Formula & Space group & Case & Theory & Remark & Result \\
\hline
zinc monoxide & - & magnesium incorporated on the zinc sublattice & HSE06 & - & net spin moment (charge 0) 0 μB \\
rutile GeO2 & P42/mnm & Si on Ge's site next to a vacancy of O & HSE06 & - & net spin moment (charge +2) 0 μB; net spin moment (charge 0) 0 μB \\
aluminium arsenide & - & beryllium incorporated on the aluminum sublattice & HSE06 & - & net spin moment (charge -1) 0 μB \\
zinc blende SiGe & - & germanium monovacancy paired with fluorine at an interstitial site, ordered alloy & HSE06 & v_Ge–F_i(+1) can rearrange into a lower defect; v_Ge–F_i can rearrange into a lower defect & net spin moment (charge +1) 0 μB \\
gallium mononitride & - & oxygen incorporated on the nitrogen sublattice paired with interstitial nitrogen & HSE06 & the host may rearrange around O_N–N_i(+1) & net spin moment (charge +1) 1 μB \\
hafnium zirconate & Pc, #7 & gallium incorporated on the hafnium sublattice paired with hydrogen at an interstitial site, ordered alloy & HSE06 & - & net spin moment (charge +1) 1 μB; net spin moment (charge 0) 0 μB; net spin moment (charge -2) 0 μB \\
diamond cubic Si & Fd-3m & Ga on Si's site next to interstitial Na & HSE06 & - & net spin moment (charge 0) 0 μB \\
hafnon (hafnium(IV) silicate) & - & nitrogen incorporated on the oxygen sublattice paired with titanium incorporated on the hafnium sublattice & HSE06 & - & net spin moment (charge -3) 2 μB \\
α-quartz silicon(IV) oxide & P3_221, #154 & carbon incorporated on the silicon sublattice paired with fluorine at an interstitial site & HSE06 & C_Si–F_i can rearrange into a lower defect & net spin moment (charge -2) 1 μB \\
zirconium(IV) silicate & I4_1/amd, #141 & silicon monovacancy paired with hydrogen at an interstitial site & HSE06 & the host may rearrange around v_Si–H_i(0) & net spin moment (charge 0) 1 μB \\
cubic diindium trioxide & - & nitrogen incorporated on the oxygen sublattice paired with an oxygen monovacancy & HSE06 & - & net spin moment (charge +1) 0 μB \\
o-hafnium(IV) oxide & Pca2_1, #29 & strontium incorporated on the hafnium sublattice paired with hydrogen at an interstitial site & HSE06 & - & net spin moment (charge -1) 0 μB; net spin moment (charge -3) 0 μB \\